| crystal | symmetry | method | result |
|---|---|---|---|
| Cs2ThCl8 | No. 12 | r²SCAN + SOC | spin-orbit-induced spin splitting in the valence band 0.00 meV; valence-band spin-splitting coefficient α 0.00 eV Å; conduction-band spin splitting Δ_c 0.00 meV; linear spin-splitting coefficient of the conduction band 0.00 eV Å |
| Sr(NO3)2 | No. 43 | r²SCAN + SOC | spin-orbit-induced spin splitting in the valence band 6 meV; conduction-band spin splitting Δ_c 1 meV |
| Li5NpO6 | No. 12 | r²SCAN + SOC | spin-orbit-induced spin splitting in the valence band 0.00 meV; valence-band spin-splitting coefficient α 0.00 eV Å; conduction-band spin splitting Δ_c 0.00 meV; linear spin-splitting coefficient of the conduction band 0.00 eV Å |
| C17H19ClN2O3 | C2 | r²SCAN + SOC | spin-orbit-induced spin splitting in the valence band 0.00 meV; conduction-band spin splitting Δ_c 0.00 meV |
| C18H26N2O10P2 | No. 2 | r²SCAN + SOC | spin-orbit-induced spin splitting in the valence band 0.00 meV; valence-band spin-splitting coefficient α 0.00 eV Å; conduction-band spin splitting Δ_c 0.00 meV; linear spin-splitting coefficient of the conduction band 0.00 eV Å |
| C7H4BrN3O2 | No. 14 | r²SCAN + SOC | spin-orbit-induced spin splitting in the valence band 0.00 meV; valence-band spin-splitting coefficient α 0.00 eV Å; conduction-band spin splitting Δ_c 0.00 meV; linear spin-splitting coefficient of the conduction band 0.00 eV Å |
| Fr2PdH6 | No. 225 | r²SCAN + SOC | spin-orbit-induced spin splitting in the valence band 0.00 meV; valence-band spin-splitting coefficient α 0.00 eV Å; conduction-band spin splitting Δ_c 0.00 meV; linear spin-splitting coefficient of the conduction band 0.00 eV Å |
| LaC2IO6 | No. 15 | r²SCAN + SOC | spin-orbit-induced spin splitting in the valence band 0.00 meV; valence-band spin-splitting coefficient α 0.00 eV Å; conduction-band spin splitting Δ_c 0.00 meV; linear spin-splitting coefficient of the conduction band 0.00 eV Å |
| CsH3F4 | R-3c | r²SCAN + SOC | spin-orbit-induced spin splitting in the valence band 0.00 meV; valence-band spin-splitting coefficient α 0.00 eV Å; conduction-band spin splitting Δ_c 0.00 meV; linear spin-splitting coefficient of the conduction band 0.00 eV Å |
| Rb2GeTeSe2 | C2/m | r²SCAN + SOC | spin-orbit-induced spin splitting in the valence band 0.00 meV; valence-band spin-splitting coefficient α 0.00 eV Å; conduction-band spin splitting Δ_c 0.00 meV; linear spin-splitting coefficient of the conduction band 0.00 eV Å |
| Bi2WO6 | No. 136 | r²SCAN + SOC | spin-orbit-induced spin splitting in the valence band 0.00 meV; valence-band spin-splitting coefficient α 0.00 eV Å; conduction-band spin splitting Δ_c 0.00 meV; linear spin-splitting coefficient of the conduction band 0.00 eV Å |
| Cs2Cu2TiS4 | No. 132 | r²SCAN + SOC | spin-orbit-induced spin splitting in the valence band 0.00 meV; valence-band spin-splitting coefficient α 0.00 eV Å; conduction-band spin splitting Δ_c 0.00 meV; linear spin-splitting coefficient of the conduction band 0.00 eV Å |